Compound; Space group; Method; Result
In5Ga2ScN8; P3m1; DFT-r2SCAN; "density 6.253 g/cm³; mean distance to the nearest neighbour 2.068 Å; lattice constant a 3.455 Å; lattice constant c 22.36 Å; mean distance from the Sc site to its 4 nearest neighbours 2.095 Å"
ScMoO3 (scandium molybdenum oxide); R-3, rhombohedral; r2SCAN+U; "density 5.27 g/cm³; energy above competing phases 22 meV/atom"
Sc4Ir7Si6; Im-3m; DFT-r2SCAN; "density 10.89 g/cm³; energy above competing phases -29 meV/atom; cohesive energy 6.66 eV/atom; states at Fermi level 0.37 per eV per atom"
Au2MoO4; C2/c; DFT-r2SCAN; "density 9.15 g/cm³; cohesive energy 4.58 eV/atom"